First-principles data

## thulium palladium germanide (TmPd2Ge) [No. 62]
DFT-r2SCAN results
unit cell volume (Z = 4): 283.5 Å³

## intermetallic CaPt3ZnAl [No. 10]
vdW-DF results
volume of the conventional unit cell (6 atoms): 112.2 Å³
volume per atom: 18.70 Å³

## Sr2As2O2Te3 [No. 12]
DFT-PBEsol results
unit cell volume: 438.1 Å³
number of atoms in the cell: 18

## Mn3CoNi4 [Cmmm]
MEAM (force field) results
remark: doubtful: it relaxed to a cell whose proportions differ from the given one's by over 8%
volume of the conventional unit cell (Z = 2): 184.0 Å³

## AgAlSe2 [Cm]
DFT-PBEsol results
remark: doubtful: it relaxed to a cell whose proportions differ from the given one's by over 8%
unit cell volume: 197.6 Å³
number of formula units Z: 2

## sodium titanium arsenide (Na2TiAs2) [No. 72]
r²SCAN+rVV10 results
unit cell volume: 503.8 Å³
number of atoms in the cell: 20

## copper aluminum sulfide (CuAlS2) [No. 33]
DFT-HSE06 results
unit cell volume: 299.7 Å³
number of atoms in the cell: 16
volume per atom: 18.73 Å³

## Sr2NCl [No. 166]
DFT-PBE results
unit cell volume (hexagonal axes, 12 atoms): 282.8 Å³
volume per atom: 23.57 Å³

## intermetallic MgLuCu2 [No. 63]
MACE-MPA-0 (machine-learned potential) results
cell volume: 303.0 Å³
number of atoms in the cell: 16
volume per atom: 18.94 Å³

## GeSiO4 [No. 5]
CHGNet 0.3.0 (machine-learned potential) results
cell volume V: 405.7 Å³
number of formula units Z: 4

## rock-salt LaTe [Fm-3m]
DFT-PBEsol results
volume of the unit cell (Z = 4): 260.9 Å³

## HfS2O6 [P-3m1]
r²SCAN+D3(BJ) results
remark: doubtful: two programs disagree under rev-vdW-DF2
unit-cell volume (9 atoms): 129.0 Å³

## cobalt iron titanium oxide (Co3Fe2TiO8) [No. 166]
r²SCAN+U results
unit-cell volume (hexagonal axes, 42 atoms): 446.9 Å³

## thallium calcium vanadium sulfide (TlCaVS4) [No. 11]
r²SCAN+rVV10 results
cell volume V: 347.5 Å³
number of formula units Z: 2
volume per atom: 24.82 Å³

## C7H5NO5 [No. 2]
r²SCAN+D3(BJ)-ATM results
conventional cell volume: 348.9 Å³
number of formula units Z: 2

## intermetallic Be4CuZn [No. 216]
PET-OMat-S (machine-learned potential) results
volume of the conventional unit cell (Z = 4): 225.2 Å³
volume per atom: 9.383 Å³